Simulation summary

crystal & symmetry & case & theory & remark & result \\
\hline
ScAl3N4 (scandium aluminum nitride) & Amm2 & +2% equibiaxial strain in (010) & PET-MAD-S 1.6 (machine-learned potential) & - & Tr(κL)/3 at 300 K 76.57 W/(m K); orientation-averaged phonon thermal conductivity at 300 K for isotopically pure material 76.62 W/(m K) \\
Cd3HgSeTe3 & R3m & - & r2SCAN meta-GGA & doubtful & Tr(κL)/3 at 300 K 1.490 W/(m K); κph(300 K) perpendicular to the c axis 1.674 W/(m K); c-axis component of the lattice thermal conductivity tensor at 300 K 1.121 W/(m K); orientation-averaged phonon thermal conductivity at 300 K for isotopically pure material 1.501 W/(m K) \\
LiLaOS & P4/nmm & - & PET-MAD-S 1.6+D3(BJ) (machine-learned potential) & - & Tr(κL)/3 at 300 K 8.392 W/(m K); κph(300 K) perpendicular to the c axis 11.37 W/(m K); c-axis component of the lattice thermal conductivity tensor at 300 K 2.436 W/(m K); orientation-averaged phonon thermal conductivity at 300 K for isotopically pure material 8.577 W/(m K) \\
LiSr2CuAs2 (lithium strontium copper arsenide) & P-6m2 & - & r2SCAN meta-GGA & doubtful: two programs disagree under PBEsol & Tr(κL)/3 at 300 K 3.797 W/(m K); κph(300 K) perpendicular to the c axis 4.125 W/(m K); c-axis component of the lattice thermal conductivity tensor at 300 K 3.143 W/(m K); orientation-averaged phonon thermal conductivity at 300 K for isotopically pure material 3.880 W/(m K) \\